Simulation summary

Compound	Space group	Functional	Remark	Result
orthorhombic PrAgAl	Pnma	r²SCAN	4f moments left out	net magnetic moment 0.00 μB/formula unit
monoclinic AcNi2Ge2	C2/c	r²SCAN	-	total spin moment 0.00 μB per formula unit
monoclinic KSi2P3	C2/c	r²SCAN	-	magnetic moment 0.00 μB/formula unit
orthorhombic MnFePt2Ni4	C222	AM05	another spin order may be lower	total magnetic moment per formula unit 9.09 μB
cubic Ta2ReRu	Fm-3m	GGA-PBE	-	magnetic moment 0.00 μB per formula unit
Np2Ir3In	P63/mmc	r²SCAN	-	magnetic moment 0.00 μB/formula unit
trigonal NaSiO	P-3m1	rev-vdW-DF2	-	magnetic moment per formula unit 0.00 μB
Mn2TaS4	C2/m	GGA-PBEsol	another spin order may be lower	magnetic moment 4.82 μB/formula unit
Ba2CuRhO6	C2/m	r²SCAN	-	magnetic moment 4.0 μB/formula unit
orthorhombic ZrCrSb	Pnma	TM	-	total magnetic moment per formula unit 0.00 μB
tetragonal Fe3B2	P4/mbm	r²SCAN	-	total spin moment 7.19 μB/formula unit
monoclinic Ru2SiAs	P21/m	r²SCAN	-	net magnetic moment 0.00 μB per formula unit
monoclinic Bi4Cu4O4S5	P2/m	r²SCAN+rVV10	-	magnetic moment 0.00 μB per formula unit
monoclinic Pd6S	P21/c	r²SCAN	-	total spin moment per formula unit 0.00 μB
tetragonal VMoO5 (vanadyl molybdate)	P4/n	r²SCAN+rVV10	-	magnetic moment 0.00 μB/formula unit
tetragonal ZrTa2Fe	P4/mmm	r²SCAN+rVV10	another spin order may be lower	total magnetic moment 0.87 μB/formula unit
orthorhombic LaMoO3	Pnma	r²SCAN+U	-	magnetic moment 0.00 μB/formula unit
tetragonal NaCdOF	P4/mmm	r²SCAN	-	total magnetic moment 0.00 μB/formula unit
tetragonal BaRh2B2	I4/mmm	r²SCAN	-	net magnetic moment 0.00 μB per formula unit
C1b MnNiSb	-	AM05	-	magnetic moment 4.00 μB per formula unit
orthorhombic MoRu4Co3	Cmm2	GGA-PBEsol	another spin order may be lower	net magnetic moment 1.41 μB per formula unit
cubic Ag3AuSe2	I4132	r²SCAN+rVV10	-	net moment m per formula unit 0.00 μ_B
monoclinic GeV2Se5	P21/m	r²SCAN+rVV10	the magnetic order is undecided	total magnetic moment 2.57 μB per formula unit
Ta3B2	P4/mbm	GGA-PBEsol	-	total spin moment per formula unit 0.00 μB
orthorhombic MnNiZn3Cd3	Amm2	LDA	another spin order may be lower	magnetic moment per formula unit 3.16 μB
orthorhombic Fe3Al2B2	Cmmm	HSE12	other calculations of this phase find no net moment	net magnetic moment 4.35 μB per formula unit
NaCu5S3	Cmcm	r²SCAN	-	net magnetic moment 0.00 μB/formula unit
trigonal Mg3Hf6N8	P-3m1	r²SCAN	-	magnetic moment per formula unit 0.00 μB
tetragonal Lu2IrO6	P42/mnm	r²SCAN	-	net moment m per formula unit 0.00 μ_B
orthorhombic CaEr2S4 (calcium erbium sulfide)	Pnma	r²SCAN	4f moments left out	magnetic moment 0.00 μB per formula unit
orthorhombic Zn2Ga2Te5	Imm2	r²SCAN	-	magnetic moment 0.00 μB/formula unit
tetragonal TlCu2S2	I4/mmm	r²SCAN	-	net moment m per formula unit 0.00 μ_B